DFT results

Within LDA, Sc2AlGa3N6 (C2/m) is found to have a conventional cell volume of 230.4 Å³ and a number of atoms in the cell of 24. Br2·H2O (C2/c) was studied in r2SCAN+rVV10, where its unit cell volume (20 atoms) equals 356.2 Å³. Within r2SCAN+rVV10, cubic RbAg₃HfS₄ (P4̄3m) is found to have a unit cell volume (Z = 1) of 248.9 Å³. Within r2SCAN, cubic NiBi (Fm3̄m) is found to have a cell volume V (8 atoms) of 158.3 Å³. Within SOGGA, orthorhombic Cd₃Cu (Pmm2) is found to have a unit cell volume (Z = 1) of 71.05 Å³. rhombohedral CaNi₇C₃₂O₃₂ (R3) was studied in r2SCAN+rVV10, where its volume of the unit cell (hexagonal axes, Z = 3) equals 3460 Å³. Within HSE06, TiZr (I4/mmm) is found to have a unit cell volume of 320.9 Å³ and a number of formula units Z of 8. orthorhombic CaSi₂Se₅ (Cmce) was studied in r2SCAN, where its unit cell volume equals 1843 Å³, its number of atoms in the cell equals 64 and its volume per atom equals 28.80 Å³.